First-principles data

Fe2Ga [Pnma]
functional: DFT (r2SCAN)
saturation magnetization: 1.56 T
P(E_F): -14 %

Sc₃BSb [Pm3̄m, No. 221]
functional: DFT (r2SCAN)
volume per atom: 20 Å^3/atom

C2H2BNF4 [P21]
functional: r2SCAN+rVV10
electron effective mass m* along a direction tilted 7° from the reciprocal axis a*: 8.9 mₑ
electron effective mass along the b axis: 15 mₑ
m_e* at 7° from c: 21 mₑ

P₂N₇H₁₂Cl [P1̄, No. 2]
functional: r2SCAN+rVV10
zz component of the Cl electric-field-gradient tensor in its principal axis system: -1.23 ×10²¹ V/m²
EFG asymmetry (Cl): 0.59
magnitude of e²qQ/h at the Cl site: 2.43 MHz
frequency of the uppermost Cl NQR line: 1.28 MHz

SrCaCu4Al2 [P-6m2]
functional: DFT (r2SCAN)
zz component of the Sr electric-field-gradient tensor in its principal axis system: -8.44 ×10²¹ V/m²
EFG asymmetry (Sr): 0.00
magnitude of e²qQ/h at the Sr site: 62.3 MHz
frequency of the uppermost Sr NQR line: 10.4 MHz
zz component of the Ca electric-field-gradient tensor in its principal axis system: -3.25 ×10²¹ V/m²
EFG asymmetry (Ca): 0.00

Fm-3m Cu(111) on P42/mnm ZnSb2O6(100)
functional: r2SCAN+rVV10
shortest interfacial contact distance: 1.93 Å
interfacial dipole: -1.50 eV

Rh₄La₂Ge₃Sb [P4̄m2, No. 115]
functional: DFT (r2SCAN)
unscreened plasma frequency: 3.84 eV
rms Fermi velocity ⟨v_F²⟩^(1/2): 4.82 ×10⁵ m/s
ρ·λ: 16.4 ×10⁻¹⁶ Ω m²
ħω_p,min: 2.23 eV
highest plasma frequency ω_p in any direction: 4.43 eV
resistivity × MFP along the best axis: 12.4 ×10⁻¹⁶ Ω m²

YTaO4 [P21/c], holes
functional: HSE06 + spin-orbit coupling
thermoelectric power at 600 K and a carrier density of 1e+18 cm⁻³: 819 μV K⁻¹
thermoelectric power at 600 K and a carrier density of 1e+19 cm⁻³: 621 μV K⁻¹
thermoelectric power at 600 K and a carrier density of 1e+20 cm⁻³: 424 μV K⁻¹
thermoelectric power at 600 K and a carrier density of 1e+21 cm⁻³: 234 μV K⁻¹